DFT results

When Ag3Bi3SnSe8 [R-3m] is calculated with r2SCAN+rVV10, the states at Fermi level with spin-orbit coupling is 0.015 per eV per atom. When Ti2CBi [R-3m] is calculated with DFT (r2SCAN), the states at Fermi level with spin-orbit coupling is 0.69 per eV per atom. When La2Pt7Ga12 [P-6] is calculated with DFT (r2SCAN), the states at Fermi level with spin-orbit coupling is 0.24 per eV per atom. When Sr11Sb10 [I4/mmm] is calculated with r2SCAN+rVV10, the states at Fermi level with spin-orbit coupling is 0.30 per eV per atom.